First-principles data

- Ba3ThZr2O9 [P-3m1]: r²SCAN shifted to the HSE06 gap RI at 589 nm (polarization ⊥ c) 2.03, refractive index n in the crystallographic c direction at λ = 589 nm 2.04